First-principles data

crystal	symmetry	method	result
MgZrWO6	P42nm	DFT (r2SCAN)	average Mg vibrational frequency ωav 302 cm⁻¹; average Zr vibrational frequency ωav 205 cm⁻¹; average W vibrational frequency ωav 183 cm⁻¹; average O vibrational frequency ωav 452 cm⁻¹
Be3Cd4Si3O12S	P-43n, no. 218	DFT (r2SCAN)	average Cd vibrational frequency ωav 121 cm⁻¹; average Be vibrational frequency ωav 669 cm⁻¹; average Si vibrational frequency ωav 593 cm⁻¹; average O vibrational frequency ωav 512 cm⁻¹; average S vibrational frequency ωav 259 cm⁻¹
epsilon-ZnO2H2	-	DFT (r2SCAN)	average Zn vibrational frequency ωav 178 cm⁻¹; average O vibrational frequency ωav 428 cm⁻¹; average H vibrational frequency ωav 1700 cm⁻¹
VCr2AlO6	R3, no. 146	r2SCAN+U	average Al vibrational frequency ωav 405 cm⁻¹; average Cr vibrational frequency ωav 321 cm⁻¹; average V vibrational frequency ωav 301 cm⁻¹; average O vibrational frequency ωav 495 cm⁻¹
BaS3	P21212, no. 18	r2SCAN+rVV10	average Ba vibrational frequency ωav 79 cm⁻¹; average S vibrational frequency ωav 216 cm⁻¹
MoTe2	P21/m, no. 11	r2SCAN+rVV10	average phonon frequency 149 cm⁻¹; Debye temperature ΘD based on the mean phonon frequency ⟨ω⟩ 287 K; largest phonon band gap 10 cm⁻¹; ZPVE 27.8 meV/atom; specific heat at constant volume at 298 K 0.203 J g⁻¹ K⁻¹
K4Mo2O6S2·3H2O	C2/c, no. 15	DFT (r2SCAN)	average K vibrational frequency ωav 115 cm⁻¹; average Mo vibrational frequency ωav 270 cm⁻¹; average O vibrational frequency ωav 387 cm⁻¹; average H vibrational frequency ωav 1665 cm⁻¹; average S vibrational frequency ωav 213 cm⁻¹
Y2O2Se	P-3m1, no. 164	DFT (r2SCAN)	average Y vibrational frequency ωav 183 cm⁻¹; average O vibrational frequency ωav 400 cm⁻¹; average Se vibrational frequency ωav 152 cm⁻¹
V2Mn3O8	Cmce, no. 64	r2SCAN+U	average Mn vibrational frequency ωav 186 cm⁻¹; average V vibrational frequency ωav 406 cm⁻¹; average O vibrational frequency ωav 421 cm⁻¹
Mg3NF3	Pm-3m, no. 221	DFT (r2SCAN)	average Mg vibrational frequency ωav 326 cm⁻¹; average N vibrational frequency ωav 557 cm⁻¹; average F vibrational frequency ωav 275 cm⁻¹
CdBeO2	Pna21	DFT (r2SCAN)	average Cd vibrational frequency ωav 128 cm⁻¹; average Be vibrational frequency ωav 630 cm⁻¹; average O vibrational frequency ωav 463 cm⁻¹
Ag5In2Cl12	C2/m	r2SCAN+rVV10	average phonon frequency 137 cm⁻¹; Debye temperature ΘD based on the mean phonon frequency ⟨ω⟩ 264 K; largest phonon band gap 0 cm⁻¹; ZPVE 25.6 meV/atom; specific heat at constant volume at 298 K 0.379 J g⁻¹ K⁻¹